First-principles data

Task: estimate the optB88-vdW result for InAlO3 (R3c) (-1.5% biaxial strain in the (0001) plane, other dimensions held).
Answer: direction-averaged hole mass mh (harmonic mean) 2.290 m_0